DFT results

Sr2CuPtO6 [P21/c]; r²SCAN+U; magnetic polarization J 0.28 T; spin polarization of the density of states at the Fermi level -100 %
VFe14Zn [Cmmm]; r²SCAN; magnetic polarization J 2.06 T; spin polarization of the density of states at the Fermi level -22 %
Cs<sub>2</sub>CeNp<sub>2</sub>Se<sub>6</sub> [C2/m, No. 12]; r²SCAN+rVV10; magnetic polarization J 0.23 T
Ba<sub>5</sub>Ca<sub>2</sub>Ta<sub>3</sub>O<sub>15</sub> [I4/m, No. 87]; r²SCAN; magnetic polarization J 0.031 T; spin polarization of the density of states at the Fermi level -95 %